Simulation summary

Ir3Te5Se (P31m) by anisotropic Eliashberg theory in r2SCAN => superconducting transition temperature from anisotropic Eliashberg theory with the r2SCAN functional 6.6 K